Simulation summary

Cd2BeO3 (Cmc21), Li on Be's site
functional: hybrid DFT (HSE06)
(1-/1+) thermodynamic transition level above the valence band edge: 0.66 eV
(1-/1+) thermodynamic transition level below the conduction band edge: 1.49 eV

melt-quenched amorphous Si33.33O66.67, Si-site Eu, average over sites
functional: DFT (r2SCAN)
remark: the same calculation in HSE06 failed its lab check; a learned potential made the glass
(1-/0) thermodynamic transition level above the valence band edge: 1.59 eV
(2-/1-) thermodynamic transition level above the valence band edge: 5.86 eV